DFT results

| crystal | space group | theory | result |
|---|---|---|---|
| In8SbP7 | F-43m, No. 216 | r²SCAN+rVV10 | unit cell volume 1699 Å³; number of atoms in the cell 64; volume per atom 26.54 Å³ |
| Mg6Y3ScCo4 | Cm, No. 8 | SevenNet-l3i5 (machine-learned potential) | conventional cell volume 597.3 Å³; number of formula units Z 2 |